DFT results

Task: estimate the r²SCAN result for rock salt ZrC (+3.38% shear strain between [110] and [001]).
Answer: density of states within about 0.2 eV of the Fermi level 0.134 states/eV per atom, Drude plasma energy (mean over directions) 3.309 eV, resistivity times mean free path, ρλ (mean over directions) 31.11 10⁻¹⁶ Ω m², energy relative to the unstrained cell 7.688 meV/atom and shear stress 5.578 GPa

Task: estimate the r2SCAN+U result for rhombohedral Sr₂Ni₃F₁₂ (R-3) (remark: the magnetic order is undecided).
Answer: largest atomic moment 1.75 μB, magnetisation 0.21 T and lead of parallel spins over the best other order 0.0 meV per magnetic atom